Calculated properties

[r2SCAN] monoclinic Zn2ScO6P (space group C2/c): principal component of the electric field gradient at the zinc site = -7.67 ×10²¹ V/m², ηQ(Zn) = 0.70, absolute value of eQV_zz/h at the zinc nucleus = 22.6 MHz, frequency of the uppermost Zn NQR line = 6.29 MHz, principal component of the electric field gradient at the scandium site = 5.47 ×10²¹ V/m², ηQ(Sc) = 0.31
[r2SCAN] Y3Pt4Si4 (space group Immm): bulk modulus B = 136 GPa
[r2SCAN] zinc-blende CdTe (space group F-43m), H-vacancy pair (H(i)–Vac(Cd)): Eb ((Vac(Cd)-H(i))^{1+} from Vac(Cd)^{0} + H(i)^{1+}, energy released on pairing) = 0.75 eV, Eb ((Vac(Cd)-H(i))^{1-} from Vac(Cd)^{2-} + H(i)^{1+}, energy released on pairing) = 1.26 eV
[r2SCAN+rVV10] triclinic InSe3 (space group P1): mean atomic volume = 28.9 Å^3/atom
[r2SCAN+rVV10] tetragonal TlCs2SbO4 (space group I-4): ab-plane hole mass = 6.2 m0, mh* along c = 6.5 m0
[PET-OMat-S (machine-learned potential)] orthorhombic Ru5IrTaTi (space group Pmm2), using the TiTaIrCo5 cell parameters: VRH shear modulus G = 203.2 GPa, Hill Young's modulus EH = 543.4 GPa, Poisson's ratio νH in the Hill approximation = 0.337, longitudinal sound velocity vl (polycrystalline) = 7.265 km s⁻¹, S-wave velocity of the polycrystalline material = 3.604 km s⁻¹, θD from elastic constants = 521.9 K
[r2SCAN + SOC] orthorhombic ReLi5N4 (space group Pmmn), holes: S at carrier concentration 1e+18 cm⁻³ and T = 900 K = 827 μV K⁻¹, S at carrier concentration 1e+19 cm⁻³ and T = 900 K = 629 μV K⁻¹, S at carrier concentration 1e+20 cm⁻³ and T = 900 K = 430 μV K⁻¹, S at carrier concentration 1e+21 cm⁻³ and T = 900 K = 235 μV K⁻¹
[r2SCAN] tetragonal Al16Ni3La4 (space group P4/mmm): resistivity–mean free path product along the worst axis = 66.3 ×10⁻¹⁶ Ω m²
[r2SCAN shifted to the HSE06 gap] monoclinic TaAgO2F2 (space group P21/m): direct optical absorption onset E_onset at 1 μm⁻¹ = 4.71 eV, theoretical optical absorption onset relative to Eg = 0.37 eV, direct optical absorption onset E_onset at 10 μm⁻¹ = 5.59 eV, coefficient of direct absorption for 589 nm light = 0.00 per μm, photovoltaic efficiency limit of a 0.5 μm film from direct optical transitions = 0.0 %
[HSEsol] VOCl, sheet (remark: doubtful: this k-mesh is coarse for a metal): conduction band minimum below the vacuum level = 4.88 eV
[r2SCAN] monoclinic IrHg2Na3O6 (space group C2/m): average Bader charge of Na = 0.88 e, average Bader charge of Hg = 0.88 e, average Bader charge of Ir = 2.06 e, average Bader charge of O = -1.07 e
[r2SCAN] hexagonal TiSi2N4 (space group P63/mmc): mean atomic volume = 10.5 Å^3/atom
[r2SCAN] Mn2Al (space group P-62m) (remark: doubtful: it includes the strain energy of another functional's geometry): formation energy from the elements = 0.07 eV atom⁻¹
[r2SCAN] antifluorite SnCa2: average Bader volume per Ca atom = 18.0 Å^3, average Bader volume per Sn atom = 71.4 Å^3
[HSE06 + SOC] rhombohedral SnInTe (space group R-3m): S (undoped, τ ∝ 1/DOS, 300 K) = -330 μV K⁻¹, S (undoped, τ ∝ 1/DOS, 600 K) = -185 μV K⁻¹, S (undoped, τ ∝ 1/DOS, 900 K) = -136 μV K⁻¹
[r2SCAN+rVV10] hexagonal BiK2Rb4Sb (space group P-6m2): absolute value of eQV_zz/h at the antimony nucleus = 31.7 MHz, frequency of the uppermost Sb NQR line = 9.52 MHz
[r2SCAN] orthorhombic RuEuB4 (space group Pbam), (110) surface: specific surface energy = 2.41 J/m2
[r2SCAN + SOC] orthorhombic Sn4CaTe5 (space group Immm) (remark: The undoped crystal's own electrons and holes change the coefficient by 10 μV/K or more up to 10¹⁸ per cm³ at 600 K and up to 10¹⁹ at 900 K, and the second set's often at heavier doping and lower temperature too. Those values hang on the gap, and on giving electrons and holes the same relaxation time. r2SCAN usually makes a gap too narrow. HSE06 gives these bands a gap of 0.40 eV): intrinsic carrier concentration at 300 K = 9.1e+15 cm^-3, intrinsic carrier concentration at 600 K = 6e+17 cm^-3, intrinsic carrier concentration at 900 K = 4.7e+18 cm^-3
[r2SCAN] cubic Co3InN (space group Pm-3m): DOS near EF (about ±0.4 eV) = 0.425 states/eV per atom, near-EF spin polarization = -54.83 %, largest local magnetic moment (spin contribution) = 1.120 Bohr magnetons
[r2SCAN] alpha-Cu2P2O7 (space group C2/c): elastic modulus c46 = 22.8 GPa
[r2SCAN with HSE06 band edges] tetragonal ZnSrAsF (space group P4/nmm), Sr vacancy defect (Vac(Sr)), at the allowed chemical potentials that minimize its formation energy: defect formation energy ΔHD,q (q = 0, EF = EV) = 2.45 eV, defect formation energy ΔHD,q (q = -1, EF = EV) = 2.49 eV, defect formation energy ΔHD,q (q = -2, EF = EV) = 2.65 eV
[r2SCAN] SrAu11Ge (space group C2/m): perceptual lightness L* = 83, a* = 1, CIELAB yellow-blue coordinate b* = 11, metric chroma C*ab = 11
[HSE06] glassy Si40N40O20, Tl-for-Si substitution (Tl(Si)) (remark: this method missed its lab check in oxides; a learned potential made the glass; often inside a band): σ[ε_vert(-1→-2) − E_VBM] over sites = 0.55 eV
[r2SCAN+rVV10] Fm-3m ThO2(111) on R-3c Al2O3(0001): separation work = 1.59 J/m2, minimum distance across the interface d_min = 1.78 Å, interfacial dipole = -0.671 eV